Computed values

## Hf2Zr2O in P4/mmm, Cl_i
DFT-r2SCAN results
binding energy of one added Cl atom: 0.55 eV
volume that one added Cl atom takes up: 13.5 Å³
change of the cell's net moment with one Cl atom added: 0.00 μB